compound, space group, method, result
V2Rh3Ir3, No. 6, DFT-r2SCAN, average Bader volume of V 8.7 Å³; average Bader volume of Rh 14.2 Å³; average Bader volume of Ir 16.2 Å³
Ba2NbN3, No. 64, DFT-r2SCAN, ΔE_hull 6 meV per atom; cohesion energy 5.40 eV atom⁻¹; density 5.59 g/cm³